compound	symmetry	case	functional	remark	result
CuAu-type In0.5Ga0.5As	-	(V_In–Be_Ga) defect complex, ordered arrangement of the alloy atoms	r2SCAN	Be_Ga–v_In(0) can rearrange into a lower defect; the host may rearrange around Be_Ga–v_In(0); Be_Ga–v_In can rearrange into a lower defect	transition level (−2/0) above Ev 0.29 eV
SrAu2O4	I41/a, No. 88	negative charge carriers (e⁻)	r2SCAN with spin–orbit coupling	-	maximum S²σ/τ at 300 K 8.8 ×10¹⁰ W/(m K² s); maximum S²σ/τ at 600 K 16 ×10¹⁰ W/(m K² s); maximum S²σ/τ at 900 K 17 ×10¹⁰ W/(m K² s)